Crystal & Symmetry & Theory & Result \\
\hline
Zr3RhPd2Zn3 & P-62m & DFT-r2SCAN & mean Bader charge on zirconium atoms 1.59 e; mean Bader charge on rhodium atoms -1.10 e; mean Bader charge on palladium atoms -1.53 e; mean Bader charge on zinc atoms -0.21 e \\
Sr3Ir4Ge4 & Immm & DFT-r2SCAN & mean Bader charge on strontium atoms 1.40 e; mean Bader charge on iridium atoms -1.04 e; mean Bader charge on germanium atoms -0.01 e \\